First-principles data

According to r2SCAN with spin–orbit coupling, RuGa3 (P42/mnm) (remark: The undoped crystal's own electrons and holes change the coefficient by 10 μV/K or more up to 10¹⁸ per cm³ at 600 K and up to 10¹⁹ at 900 K, and the second set's often at heavier doping and lower temperature too. Those values hang on the gap, and on giving electrons and holes the same relaxation time. HSE06 gives these bands a gap of 0.80 eV) has a undoped Seebeck coefficient with scattering by density of states (300 K) of 599 μV/K, a undoped Seebeck coefficient with scattering by density of states (600 K) of 413 μV/K and a undoped Seebeck coefficient with scattering by density of states (900 K) of 300 μV/K.
At the HSE06 with spin–orbit coupling level, mobile holes (h⁺) in monoclinic NaP₂S₆Sb (P2₁, no. 4) shows a Seebeck coefficient at 300 K (doping 1e+18 per cm³) of 601 μV/K, a Seebeck coefficient at 300 K (doping 1e+19 per cm³) of 404 μV/K, a Seebeck coefficient at 300 K (doping 1e+20 per cm³) of 217 μV/K and a Seebeck coefficient at 300 K (doping 1e+21 per cm³) of 91 μV/K.
At the r2SCAN+rVV10 level, triclinic C₃₀H₂₈CuN₈O₆S₂ (P-1, no. 2) shows a quadrupole coupling size (S) of 34.3 MHz and a highest NQR line (S) of 17.2 MHz.
According to HSE06, the (010) surface of Tl2Cu(SeO4)2·6H2O (P21/c) (ending in O over H, from the bulk band edges) has a surface electron affinity of 3.25 eV.